DFT results

According to r²SCAN+rVV10 with HSE06 band edges, a tin substitutional on antimony in SbAsO$_4$ (P2$_1$/m, no. 11) has a PL band width W(300 K) for electron capture by the 0 state of 0.62 eV.

According to r²SCAN+rVV10 with HSE06 band edges, Pt (100) [Fm$\bar{3}$m] deposited on NaCl (100) [Fm$\bar{3}$m], coincidence cell 2 (remark: this method failed a lab check: a barrier's change between two metals on one substrate) has an electron barrier height of 2.77 eV and a hole barrier height of 3.91 eV.

At the r2SCAN level, ScLiOSe (I$\bar{4}$m2, no. 119) shows an E above hull of 89 meV atom⁻¹, an atomisation energy per atom of 5.23 eV per atom and a crystal density of 3.72 g/cm³.

At the HSE06 level, BiSn$_2$Rb$_2$Sb (P3m1, no. 156) shows a computed E$_g$ (direct) of 0.43 eV, a computed E$_g$^SOC of 0.09 eV and a computed direct band gap with SOC of 0.12 eV.